Computed values

* C7NH3Se (space group #1): rVV10 conventional cell volume 281.0 Å³, number of atoms in the cell 24
* AuAg9InSb (space group Pm): vdW-DF-cx conventional cell volume 217.2 Å³, number of atoms in the cell 12
* VTaTiO6 (space group #109): r2SCAN+U conventional cell volume (Z = 8) 783.4 Å³, volume per atom 10.88 Å³
* cubic perovskite TiPbO3: rSCAN conventional cell volume (5 atoms) 60.89 Å³